- rhombohedral Hg2InNbO6 [R-3]: r2SCAN net spin moment 0.00 μB per atom
- tetragonal La3O7Ti2 [I4/mmm], (101)-oriented surface, La-terminated, with O, La and O beneath: r2SCAN workfunction 2.57 eV
- monoclinic Co3Ni4RuSi4 [Cc]: r2SCAN (remark: doubtful: the cells may be in different spin or electronic states, so their differences needn't come from the stated change) average DOS within approximately ±0.4 eV of the Fermi level 0.771 states/eV per atom
- tetragonal HfSi4Zr5 [P4/m]: r2SCAN NN Si–Si separation 2.46 Å, nearest-neighbour bond length d(Zr–Si) 2.76 Å, nearest-neighbour bond length d(Hf–Si) 2.80 Å
- monoclinic KO12P4V [C2/m]: r2SCAN+U K-site Vzz -0.99 ×10²¹ V/m², K quadrupolar asymmetry parameter ηQ 0.99, modulus of the potassium nuclear quadrupole coupling e²Qq/h 1.44 MHz, K NQR frequency ν_NQR (highest line) 0.829 MHz, V-site Vzz -8.02 ×10²¹ V/m², V quadrupolar asymmetry parameter ηQ 0.23
- trigonal CaF6FeNa [P321]: r2SCAN+U volume 13.7 A^3/atom
- CoAl3O6 [Ia-3]: HSE06 volume 8.7 A^3/atom
- tetragonal BiN4U3 [P4/mmm]: r2SCAN mean imaginary dielectric constant ε₂ due to interband transitions at wavelengths of 800 to 2500 nm 22
- rhombohedral AmO8P2Sr2 [R-3m]: r2SCAN E above hull 32 meV/atom, E_coh per atom 5.78 eV/atom, crystallographic density Dx 6.01 g cm⁻³, DFT+SOC formation energy -3.036 eV/atom
- trigonal BaO8SnV2 [P-3]: r2SCAN cV(298 K) 0.456 J/g·K
- CuAu-I ordered As2GaIn, complex of a Si atom occupying an In lattice site and a Ga monovacancy, an ordered alloy: HSE06 (remark: Si_In–v_Ga(0) may not be converged; Si_In–v_Ga can rearrange into a lower defect; shallow levels aren't counted) max. stable charge state 0 e
- tetragonal Au4Hf [I4/mmm]: PBEsol+SOC ΔEf -0.38 eV/atom
- tetragonal BiCsMn [P4/nmm]: r2SCAN+rVV10 and PBEsol+U vibrational frequency with the highest IR intensity 147 cm-1, integrated intensity of the strongest infrared absorption band 185 km/mol, sum of IR intensities 230 km/mol, frequency of the highest polar LO mode 173 cm-1
- AgAs2 [P21/c], holes: HSE06 + SOC Seebeck coefficient at 600 K and a carrier concentration of 1e+18 cm⁻³ 614 μV K⁻¹, Seebeck coefficient at 600 K and a carrier concentration of 1e+19 cm⁻³ 419 μV K⁻¹, Seebeck coefficient at 600 K and a carrier concentration of 1e+20 cm⁻³ 244 μV K⁻¹, Seebeck coefficient at 600 K and a carrier concentration of 1e+21 cm⁻³ 97 μV K⁻¹
- triclinic F2NiO2 [P-1], -2.4% uniaxial strain along [010]: rVV10 strain energy 1.500 meV/atom, axial stress under uniaxial loading (tensile positive) -1.727 GPa
- tetragonal BCo6Pd2 [P4/mmm]: r2SCAN K0 187 GPa